- LiAsI4 (space group C2/m): PBE+D3(BJ) unit cell volume 387.3 Å³, number of formula units Z 2
- orthorhombic LaScNi2Al4 (space group Amm2, orthorhombic): MACE-MPA-0 (machine-learned potential) unit-cell volume 281.0 Å³, number of formula units Z 2
- cubic Co7Al (space group Fm-3m, cubic): r²SCAN cell volume (Z = 4) 355.4 Å³, volume per atom 11.11 Å³
- orthorhombic Na2LiS3 (space group Amm2, orthorhombic): PBEsol unit cell volume (Z = 4) 481.8 Å³
- rhombohedral YCl (space group R-3m, rhombohedral): PBE+D3(BJ) unit cell volume (hexagonal axes) 328.2 Å³, number of formula units Z 6, volume per atom 27.35 Å³
- ZnGa4O4(PO4)2 (space group I-4): r²SCAN unit cell volume 514.1 Å³, number of atoms in the cell 38
- tetragonal Mn4Al3GaGe4 (space group I4mm, tetragonal): PET-OMat-S (machine-learned potential) volume of the unit cell (24 atoms) 358.4 Å³
- ZrTiC (space group Pmmn): r²SCAN unit cell volume 92.02 Å³, number of atoms in the cell 6
- trigonal Hf4PtS2Se8 (space group P3m1, trigonal): PBE+D3(BJ) volume of the unit cell (Z = 1) 346.0 Å³
- tetragonal Ce4MgN5 (space group I4/m, tetragonal): r²SCAN volume of the conventional unit cell (Z = 2) 311.2 Å³, volume per atom 15.56 Å³
- monoclinic YB3O6 (space group C2/c, monoclinic): r2SCAN+rVV10 conventional cell volume 379.2 Å³, number of atoms in the cell 40, volume per atom 9.480 Å³
- monoclinic Ga3AlN2Sb2 (space group Cm, monoclinic): LDA conventional cell volume 288.5 Å³, number of atoms in the cell 16
- Cr2GeTe3 (space group P-31m): r2SCAN+rVV10 unit cell volume 309.8 Å³, number of formula units Z 2
- delta′-NbN (space group P63/mmc): PET-MAD-S 1.6 (machine-learned potential) conventional cell volume (4 atoms) 42.87 Å³
- orthorhombic LaAl2AmO6 (space group Imm2, orthorhombic): r²SCAN conventional cell volume 215.0 Å³, number of atoms in the cell 20
- monoclinic Tl2SiS3 (space group C2/m, monoclinic): r2SCAN+rVV10 unit cell volume (Z = 4) 624.5 Å³
- tetragonal CuAlPo2 (space group I-42d, tetragonal): r2SCAN+rVV10 volume of the conventional unit cell 481.6 Å³, number of atoms in the cell 16
- cubic HfAuMg2 (space group F-43m, cubic): r²SCAN unit-cell volume 305.0 Å³, number of formula units Z 4
- CsAuF6 (space group R-3m): LDA unit cell volume (hexagonal axes) 381.7 Å³, number of atoms in the cell 24
- double perovskite Ba2MnMoO6 (space group Fm-3m): r2SCAN+U cell volume 551.6 Å³, number of formula units Z 4, volume per atom 13.79 Å³
- tetragonal CdZn2HgSe4 (space group I-4, tetragonal): PET-OMat-S (machine-learned potential) unit cell volume 428.1 Å³, number of formula units Z 2, volume per atom 26.76 Å³
- 2H-WSe2 (space group P6_3/mmc, hexagonal): optB88-vdW cell volume (6 atoms) 127.9 Å³, volume per atom 21.32 Å³
- Hf3VWC5 (space group R3m): AM05 cell volume (hexagonal axes, Z = 3) 329.4 Å³
- rhombohedral LuAgSeTe (space group R-3m, rhombohedral): rMS-RPBEl volume of the conventional unit cell (hexagonal axes) 632.6 Å³, number of formula units Z 6